At the GGA-PBEsol level, Au<sub>2</sub>Ti in P6/mmm shows an elastic modulus C<sub>13</sub> of 70.58 GPa, an elastic modulus C<sub>33</sub> of 350.2 GPa, an elastic modulus C<sub>44</sub> of 22.82 GPa, a Poisson's ratio from the Hill-averaged bulk and shear moduli of 0.387, an aggregate compressional wave velocity V<sub>P</sub> of 3.978 km/s and an isotropic aggregate V<sub>S</sub> of 1.710 km/s.